* TiHfTaGe6 [P2]: DFT-PBEsol unit-cell volume (9 atoms) 145.2 Å³, volume per atom 16.13 Å³
* VTlTe3 [C222_1]: DFT-HSE06 volume of the unit cell 598.9 Å³, number of formula units Z 4
* BeCd3S4 [P-43m]: PET-OMat-S (machine-learned potential) conventional cell volume (Z = 1) 181.2 Å³, volume per atom 22.65 Å³
* Pt4Nd3 [R-3]: DFT-r2SCAN unit cell volume (hexagonal axes, 42 atoms) 937.0 Å³
* AgTbO2 [R-3m]: DFT-r2SCAN unit-cell volume (hexagonal axes) 200.9 Å³, number of formula units Z 3
* Ge2Nb2N5 [P6_3/mmc]: DFT-r2SCAN volume of the conventional unit cell 209.0 Å³, number of atoms in the cell 18, volume per atom 11.61 Å³
* ZnCdMg2O4 [P4/mmm]: MACE-MPA-0 (machine-learned potential) volume of the unit cell 88.26 Å³, number of formula units Z 1
* C7H4I2Se [P2_1/m]: HSE06+D3(BJ) unit cell volume (28 atoms) 430.5 Å³, volume per atom 15.37 Å³